Within r²SCAN, Ga10 La2 Rh1 in #139 (remark: metallic, and in good metals electrons carry most of the heat) is found to have a longitudinal sound velocity vL of 4.21 km/s, a shear-wave speed cs of 2.15 km/s, a Debye velocity of 2.41 km/s, a Debye temperature θD of 267 K and a lower limit of lattice thermal conductivity of 0.66 W/(m·K).